DFT-r2SCAN run on Ni4Pd2Pt in Cmmm finished: volume magnetization μ0M = 0.52 T, spin polarization P at the Fermi energy = -57 %
DFT-PBEsol run on Cu2InSi in P2_1/m finished: density of states N(E) averaged over approximately EF ± 0.2 eV = 0.283 states/eV per atom
DFT-r2SCAN run on Fe2CuAl2 in R-3m finished: Fe 3d electron count per atom (filled states) = 6.8, occupied Fe 3d band centre relative to EF = -2.41 eV, Cu 3d electron count per atom (filled states) = 9.7, occupied Cu 3d band centre relative to EF = -4.00 eV, Al 3p electron count per atom (filled states) = 2.6, occupied Al 3p band centre relative to EF = -4.11 eV
DFT-r2SCAN run on BiOF (bismuth oxyfluoride) in R-3m, lattice fixed to that of HoOF finished: elastic modulus C33 = 301.9 GPa, elastic modulus C44 = 36.83 GPa, Voigt-Reuss-Hill Poisson ratio ν_VRH = 0.417, longitudinal sound velocity vl (polycrystalline) = 5.278 km s⁻¹, polycrystalline transverse sound velocity = 1.994 km s⁻¹, ΘD (elastic) = 285.9 K
DFT-r2SCAN run on TmBi2O4Cl in P4/mmm finished: ab-plane hole mass = 0.95 m₀, hole effective mass along c = 1.2 m₀
DFT-r2SCAN run on Y2Mg3 in P4/mmm (remark: metallic, and in good metals electrons carry most of the heat) finished: ratio of bulk to shear moduli (K/G) = 1.65, P-wave velocity VP = 4.96 km s⁻¹, shear wave velocity = 2.87 km s⁻¹, mean sound velocity vm = 3.19 km s⁻¹, Debye temperature = 318 K, κph,min = 0.67 W m⁻¹ K⁻¹
r²SCAN + SOC run on C8H6ClNO3 in P43 finished: spin-splitting energy ΔE (VB) = 0.00 meV, conduction-band spin splitting = 0.00 meV
DFT-r2SCAN run on SrMg2Pt in Cmcm, (010) surface, ending in Sr over 2 Mg finished: surface formation energy = 0.6 J/m2
DFT-r2SCAN run on Mg2Zn2Sn in Cmmm finished: mean atoms-in-molecules (AIM) basin volume for Mg = 7.0 Å3, mean atoms-in-molecules (AIM) basin volume for Zn = 23.0 Å3, mean atoms-in-molecules (AIM) basin volume for Sn = 36.7 Å3
DFT-r2SCAN run on Sc2FeZn6 in C2/m finished: second-order elastic constant C44 = 40.9 GPa, second-order elastic constant C55 = 29.3 GPa, second-order elastic constant C66 = 45.5 GPa, second-order elastic constant C15 = -26.3 GPa, second-order elastic constant C25 = 18.4 GPa, second-order elastic constant C35 = 7.0 GPa
DFT-r2SCAN run on Hf2TiNi2Rh2As4 in Pm finished: mean net atomic charge of Hf from Bader analysis = 1.73 e, mean net atomic charge of Ti from Bader analysis = 1.43 e, mean net atomic charge of Ni from Bader analysis = -0.22 e, mean net atomic charge of Rh from Bader analysis = -0.69 e, mean net atomic charge of As from Bader analysis = -0.77 e
r²SCAN+U shifted to the HSE06 gap run on La2Mo2O7 in Pnnm finished: refractive index na at 589 nm = 2.78, refractive index along the b axis at 589 nm = 2.45, c-axis refractive index at 589 nm = 2.61